First-principles data

Formula	Symmetry	System	Method	Remark	Result
LiScPb2O6	R3	under uniaxial strain of +1.6% in the [11-20] direction, other dimensions fixed	DFT (r2SCAN)	-	calculated min. direct gap 1.519 eV
Sr3Ge2B6O16	P-1	antisite B on the Ge sublattice	r²SCAN with HSE06 band edges	further charges may be stable	ZPL (e⁻ capture at q = 0) 4.60 eV; relaxation energy E_rel (electron capture, initial charge 0) 1.58 eV; average phonon energy for electron capture in charge state 0 100 meV; lower bound on the Huang–Rhys factor S for electron capture in charge state 0 15.9; classical activation energy for non-radiative electron capture by a centre of charge 0 1.44 eV; luminescence band maximum for radiative capture of an electron by the defect with charge 0 3.02 eV
Ta2Pd9Sn	P4/mmm	-	DFT (r2SCAN)	-	average Bader volume of Ta 13.0 Å³; average Bader volume of Pd 16.0 Å³; average Bader volume of Sn 16.8 Å³
vanadium disilicide	Fddd	-	DFT (PBEsol)	-	wavenumber of the lowest-lying optical phonon at the Brillouin zone centre (negative if imaginary) 201.6 cm^-1